{"compound": "amorphous silicon-nitrogen-hydrogen (55 at.% Si, 14 at.% N and 31 at.% H, 1.885 g/cm3)", "method": "r2SCAN with HSE06's shift", "remark": "a learned potential made the glass; this method failed a lab check: refractive index", "refractive index at 633 nm": 2.953}
{"compound": "a-InSnOx (In:Sn = 72:28)", "method": "r2SCAN with HSE06's shift", "remark": "a learned potential made the glass", "refractive index at 633 nm": 2.134}